Calculated properties

compound	space group	method	remark	magnetic moment per formula unit [μB]
vanadia	P1̄	r²SCAN	-	0.00
BaZnIn	Pnma	r²SCAN	-	0.00
MgHgO₂	R3̄m	r2SCANh	-	0.00
V18Si18As17Te	Cmm2	r²SCAN	-	0.00
NiIr14	P42/mnm	r²SCAN	-	0.00
AgBiS	Pnma	r²SCAN	-	0.00
FeNi5	P4/mmm	WC	another spin order may be lower	5.78
SnSi₃O₈	Immm	r²SCAN	-	0.00
Sr3Sc2O5I2	I4/mmm	r2SCAN+rVV10	-	0.00
TaVTi₂O₈	Immm	BLYP	another spin order may be lower	1.99
KLaHf₂S₆	Cm	r²SCAN	-	0.00
Ba₂TiMnSb₄	I4̄m2	PBE	doubtful; another spin order may be lower	3.05